Computed values

When RbGaSiO4 in P63 is calculated with PBE, the density is 3.65 g/cm³, the energy above competing phases is -61 meV/atom and the cohesive energy is 5.24 eV/atom.
We ran r2SCAN+rVV10 on Cs2AuBi in Cmcm and found that its volume is 42.6 Å³ per atom.
When RbTaOCl4 in P4 is calculated with r2SCANh, the magnetic moment is 0.00 μB per atom.
We ran r2SCAN on a (100) slab of TiVGe₂Si₂ in C2, monoclinic (6.3 Å film) and found that its computed band gap is 0.00 eV.
When Ga-doped Ge (10^19.9 cm⁻³) grown at 850 °C is calculated with HSE with exchange set by host (25% Si, 33% Ge) (remark: an upper limit), the log10 of the compensating charge per cm³ is 12.
When Cu₃PtTe₂I₃ in P3m1, trigonal is calculated with HSE06, the computed band gap is 0.78 eV.
When Ca2TiGeO6 in P21/m is calculated with r2SCAN, of the electrons alone, at long wavelengths, the refractive index is 2.181 and the birefringence is 0.037.
When cotunnite-type CaH2 in Pnma is calculated with r2SCAN+rVV10, the density is 2.00 g/cm³ and the cohesive energy is 2.99 eV/atom. As measured, it has a density of 1.9 g/cm³ (distorted PbCl2 type) and a cohesive energy of 2.75 eV per atom.
We ran r2SCAN+rVV10 on NaHCl₂ in C2/m, monoclinic and found that its magnetic moment is 0.00 μB per atom.
When C in a 1000 nm thick Ga₂₁In₁₅N₃₆ layer doped to 3 × 10¹⁶ cm⁻³ is calculated with VASP (PBE+U), the level above the valence edge is 0.6839 eV, the open-circuit voltage is 1.46 V and the solar efficiency is 21.2 %.
We ran an independent-particle absorption spectrum (r2SCAN, shifted to HSE06's gap) on Ti₂Ir₂ZnSn₂ in R3m, rhombohedral and found that its photon energy at which absorption reaches 1 per μm is 1.12 eV, its electronic permittivity by independent particles is 20.15, its long-wave birefringence by independent particles is 0.083, its long-wave refractive index by independent particles is 4.49, its spread of the onset of absorption between polarisations is 0.08 eV and its computed height of the onset of absorption above the band gap is 0.03 eV.
We ran PBE on La₂CuNiO₄ in I4/mmm, tetragonal and found that its magnetic moment is 0.00 μB per atom.
When Rb₈LaFe in P3̄m1, trigonal is calculated with r2SCAN, the formation energy is 0.10 eV per atom.
When Li₂RhAl in F4̄3m, cubic (on the lattice of Li2AgAl) is calculated with LDA, the lowest optical phonon at the zone centre (negative if imaginary) is 173.2 cm⁻¹.
When NdZnPO in R3̄m, rhombohedral (temperature: 600, doping: 20) is calculated with a relaxation time of 10 fs in r2SCAN with spin-orbit coupling, the peak power factor with electrons at 600 K for 10 fs is 47.4 μW/(cm K²) and the peak power factor with holes at 600 K for 10 fs is 21.0 μW/(cm K²).
When Cs₂GeCl₄ in Cmcm, orthorhombic is calculated with r2SCAN+rVV10, the density is 3.36 g/cm³, the energy above competing phases is 15 meV/atom and the cohesive energy is 3.35 eV/atom.
We ran r2SCAN on Lu₃Y₂Ge₃ in Amm2, orthorhombic and found that its root-mean-square Fermi velocity is 2.66 10⁵ m/s.
We ran evGW0 from PBE on RbInH2 in Cmcm and found that its least direct gap by evGW0 is 1.98 eV.
When LiBF₄ in I4̄, tetragonal is calculated with r2SCAN+rVV10, the density is 1.96 g/cm³, the energy above competing phases is 33 meV/atom and the cohesive energy is 5.08 eV/atom. As measured, LiBF4 (P3121) has a density of 1.967 g/cm³.
When alpha-GaPO₄ is calculated with PBEsol, the density is 3.52 g/cm³. When it is measured, the density is 3.54 g/cm³ (trigonal (quartz form), X-ray density).
We ran r2SCAN on Ag₃PS₄ in Cm, monoclinic and found that its electronic permittivity by r2SCAN is 6.51.
We ran a learned potential, Reuss's bound at 300 K, on a structure that the potential relaxed and DFT didn't on MgMoZn₈ in P3̄m1, trigonal and found that its Reuss bulk modulus at 300 K by a learned potential is 87.5 GPa.
When RbScF₄ in Pmmn, orthorhombic is calculated with r2SCAN+rVV10, the volume is 16.1 Å³ per atom.
We ran r2SCAN+D4 on ZrNF in P21/c and found that its volume is 12.6 Å³ per atom.